{"compound": "TiCO3", "space_group": "P-3", "method": "r²SCAN+U+rVV10", "V/N [Å3/atom]": 11.7}